When C9H9N3O6RbS2V [P-1] is calculated with r2SCAN+rVV10, the c-axis electron effective mass is 13 m₀.
When K$_{2}$MgCrF$_{6}$ [I4/mmm, no. 139] is calculated with r2SCAN+U, the electron mass m* in the basal (ab) plane is 3.0 m₀.
We ran r2SCAN on Sr2CdIrO6 [P21/c] and found that its m$_{e}$* at 8° from the ab-plane normal is 3.5 m₀, its effective electron mass at 8° to the a direction is 5.6 m₀ and its electron m* (∥ b) is 6.0 m₀.
When dimagnesium diborate [P1, no. 1] is calculated with r2SCAN, the conduction-band effective mass 22° off the bc-plane normal is 0.41 m₀, the effective mass of electrons at an angle of 16° to [1$\bar{1}$1] is 0.50 m₀ and the effective electron mass along a direction 8° from [010] is 0.58 m₀.
We ran r2SCAN on BaAl$_{2}$O(BO$_{3}$)$_{2}$ [R32, no. 155] and found that its electron mass m* in the basal (ab) plane is 0.56 m₀ and its c-axis electron effective mass is 0.53 m₀.
When C$_{12}$H$_{8}$N$_{6}$ [P2$_{1}$/c, no. 14] is calculated with r2SCAN+rVV10, the electron m* (∥ b) is 2.4 m₀ and the electron effective mass along the a axis is 3.4 m₀.
We ran r2SCAN on LiBaGaAs2 [C2/m] and found that its electron m* (∥ b) is 0.12 m₀, its conduction-band effective mass 4° off the bc-plane normal is 1.3 m₀ and its conduction-band effective mass at 4° from the c axis is 2.6 m₀.
We ran r2SCAN+rVV10 on Ba$_{2}$SiSe$_{3}$S [P2$_{1}$/m, no. 11] and found that its electron m* (∥ b) is 0.55 m₀, its c-axis electron effective mass is 0.77 m₀ and its electron effective mass m* parallel to the reciprocal axis a* is 2.8 m₀.